r²SCAN+U run on beta-TiNaP2O7 finished: average electron effective mass = 15.00 m₀
PBEsol+DMFT at 600 K with a fixed double counting run on Nb5Ti3S12 in P321, double counting: fixed, bands: pbesol, kelvin: 600 finished: magnetic-ion share of the DMFT DOS at the gap edge where that share is smaller (0 if gapless or if a wide band sets the gap) = 0.00 %
r²SCAN run on KThO5As in C2/c finished: effective mass of holes in the c direction = 0.40 m₀
WC run on Sn2Au3AgPd6 in Cm finished: electronic density of states near the Fermi level (within about 0.4 eV) = 0.317 states/eV per atom
r²SCAN + spin-orbit coupling run on V3Ru4Si in R-3m finished: spin magnetization = 0.19 T
PET-OMat-S (machine-learned potential) run on Ge5SSe3Te in R3m finished: second-order elastic constant C44 = 25.12 GPa, ν (Hill average) = 0.263, isotropic aggregate VP = 3.362 km/s, transverse sound velocity vt of the polycrystalline aggregate = 1.906 km/s, Debye temperature ΘD from the average sound velocity = 218.0 K
r²SCAN run on CoYGe3 in Cmmm finished: absorption cross section per particle volume (C_abs/V) for a small sphere immersed in water, 400 to 700 nm = 12 μm²/μm³, absorption cross section per particle volume (C_abs/V) for a small sphere immersed in water, 700 to 1350 nm = 6.9 μm²/μm³
PBEsol run on VCa2AsO7 in Cm, uniaxially strained by +1% along [100] finished: frequency of the lowest Γ-point optical mode (negative values denote imaginary frequencies) = 108.6 1/cm, ⟨ε∞⟩ = 3.399, n_avg (long-wavelength limit, mean over directions) = 1.843
r²SCAN run on InMnYS3 in Cmcm finished: electron effective mass along the c axis = 2.2 m₀, effective mass of electrons along the crystallographic a axis = 3.4 m₀, electron effective mass along b = 8.8 m₀
r²SCAN run on Cs5GeO3N2H3 in P1 finished: volume = 21.1 Å3/atom
r²SCAN+rVV10 run on C32H30S2 in P-1 finished: energy above hull (E_hull) = 144 meV/atom, cohesion energy = 5.05 eV atom⁻¹, ρ_calc = 1.29 g/cm3
r²SCAN + spin-orbit coupling run on VLaO3 in Imma finished: MAE density = 0.081 MJ/m³, MAE = 0.031 meV per magnetic atom
r²SCAN run on Ba3Li4As4 in Immm finished: b-axis hole effective mass = 0.25 m₀, hole effective mass along [100] = 0.36 m₀, effective mass of holes in the c direction = 3.8 m₀
r²SCAN run on Al2ZnPd3 in P4/mmm finished: unsigned quadrupole coupling constant (QCC) of Al = 0.176 MHz, highest NQR transition frequency for Al = 0.053 MHz
r²SCAN+rVV10 run on WOF4 in I4, self-localized electron finished: energy gain of the trapped state over the delocalized state = 0.72 eV, trap level below the conduction band edge = 1.54 eV, distortion energy E_dist = 0.82 eV, migration barrier = 0.27 eV
MACE-MPA-0 (machine-learned potential) run on ScSe4 in P4/mcc finished: VRH shear modulus G = 15.40 GPa, polycrystalline Young's modulus (Hill) = 39.53 GPa, second-order elastic constant C11 = 63.33 GPa, second-order elastic constant C12 = 40.62 GPa, second-order elastic constant C13 = 5.59 GPa, second-order elastic constant C33 = 54.34 GPa